lanthanum aluminum telluride (La3AlTe6) (space group No. 36) by r2SCAN+rVV10 => modulus of elasticity in shear 18 GPa, Young's modulus E 47 GPa
MnSb2N4H8S4 (space group No. 15) by r2SCAN+rVV10 => mean Bader basin volume V_Bader of Mn 11.2 Å3, mean Bader basin volume V_Bader of Sb 24.4 Å3, mean Bader basin volume V_Bader of N 11.8 Å3, mean Bader basin volume V_Bader of H 3.1 Å3, mean Bader basin volume V_Bader of S 29.2 Å3
LiZnGeTaN4 (space group I-4) by r²SCAN => mean atomic volume 11.9 Å^3/atom
RbMgRhCl6 (space group P312) by r2SCAN+rVV10 shifted to the HSE06 gap => index of refraction at 589 nm for light polarized perpendicular to the c-axis 1.85, RI at 589 nm (along c) 1.80
Nb2MnFeIr2Al2 (space group No. 115), +1.5% biaxial strain in the (001) plane, other dimensions held by MS1 => electronic DOS in a window of about ±0.2 eV centered on the Fermi energy 0.191 states/eV per atom, spin polarisation in the vicinity of the Fermi level 87.91 %, maximum local spin moment 1.401 μ_B, ΔE vs. the undeformed cell 9.912 meV per atom, mean biaxial stress (tension positive) 7.486 GPa
Co-Pt compound CoPt (space group No. 12) by r²SCAN => logarithmic volume derivative of the magnetic moment 0.32, incompressibility K 220 GPa
RbRh(SeO4)2 (space group No. 148) by r2SCAN shifted to the HSE06 gap => n(0) 1.85, optical permittivity ε_opt 3.44, n(589 nm) 1.90, birefringence in the long-wavelength limit 0.033, birefringence at 589 nm 0.042, Abbe's number 27
infinite-layer SrCuO2 (space group P4/mmm) by r²SCAN => modulus of elasticity in shear 74.4 GPa, Young's modulus E 186 GPa, Poisson's coefficient ν 0.25, density 5.78 g/cc, incompressibility K 119 GPa, universal anisotropic index 0.61 [experiment: SrCuO2 (Cmcm): density = 5.32 g/cm³ (single crystal, X-ray density)]
Hf3ZrCN3 (space group No. 221) by OFR2 => formation energy from the elements -1.82 eV/atom
chromium nickel germanide (Cr2Ni9Ge) (space group No. 123) by r²SCAN => EFG tensor eigenvalue Vzz for Cr 0.23 ×10²¹ V/m², asymmetry parameter of the electric field gradient at Cr 0.00, magnitude of e²qQ/h at the Cr site 0.835 MHz, max. NQR freq. (Cr) 0.417 MHz, EFG tensor eigenvalue Vzz for Ge 0.07 ×10²¹ V/m², asymmetry parameter of the electric field gradient at Ge 0.00
Ir2Ga (space group C2/m) by r²SCAN (remark: metallic, and in good metals electrons carry most of the heat) => Pugh's ductility index (B/G) 2.32, P-wave velocity VP 4.99 km/s, transverse speed of sound 2.61 km/s, mean sound velocity vm 2.92 km/s, Debye temp. 359 K, κL,min 0.97 W m-1 K-1
MgAl4O7 (space group C2/c), holes by HSE06+SOC => maximum S²σ/τ at 300 K 6.0 ×10¹⁰ W/(m K² s), maximum S²σ/τ at 600 K 11 ×10¹⁰ W/(m K² s), maximum S²σ/τ at 900 K 13 ×10¹⁰ W/(m K² s)
Y-Pd-Cu-Sn compound Y2Pd3CuSn4 (space group No. 115) by r²SCAN => electron occupation of the 4d subshell per yttrium atom 2.0, centre of gravity of the occupied Y 4d states with respect to the Fermi energy -2.08 eV, electron occupation of the 4d subshell per palladium atom 9.3, centre of gravity of the occupied Pd 4d states with respect to the Fermi energy -3.59 eV, electron occupation of the 3d subshell per copper atom 9.7, centre of gravity of the occupied Cu 3d states with respect to the Fermi energy -3.14 eV
B1 ZnO, -0.5% uniaxial strain along [111] by r²SCAN => ΔE vs. the undeformed cell 0.185 meV per atom, tension-positive uniaxial stress -1.226 GPa
yttrium cobalt palladium oxide (Y2CoPdO6) (space group No. 14), at 600 K by r2SCAN+U => frequency below which phonons contribute 50% of κL in 100 nm grains 79 cm-1, frequency below which phonons contribute 90% of κL in 100 nm grains 261 cm-1
Sn2Ge4SeTe5 (space group No. 156) by PET-MAD-S 1.6 (machine-learned potential) => elastic stiffness coefficient c44 28.43 GPa, Hill-averaged Poisson ratio 0.203, vL (polycrystal) 3.036 km/s, transverse wave speed cT in a polycrystalline solid 1.853 km/s, θD from the mean sound velocity 198.4 K